Task: estimate the DFT-r2SCAN result for Sn₄Rh₂Ba₃ in C2/m.
Answer: states at the Fermi level 0.54 per eV per atom

Task: estimate the r2SCAN+rVV10 result for RbLiSnSb2 in I-4m2.
Answer: states at the Fermi level 0.017 per eV per atom

Task: estimate the DFT-r2SCAN result for GaCdLi₃ in P2₁/m.
Answer: states at the Fermi level 0.24 per eV per atom

Task: estimate the DFT-r2SCAN result for Sc₄B₃C₄ in Cmmm.
Answer: states at the Fermi level 0.25 per eV per atom

Task: estimate the DFT-r2SCAN result for Ti5Ta2Nb in Fmm2.
Answer: states at the Fermi level 1.20 per eV per atom

Task: estimate the DFT-r2SCAN result for Bi₂Ni₃S₂ in R-3m.
Answer: states at the Fermi level 0.41 per eV per atom

Task: estimate the DFT-r2SCAN result for ZnSrSi₂ in Cmcm.
Answer: states at the Fermi level 0.26 per eV per atom

Task: estimate the DFT-r2SCAN result for GaZn₅Ca₂ in Cmcm.
Answer: states at the Fermi level 0.48 per eV per atom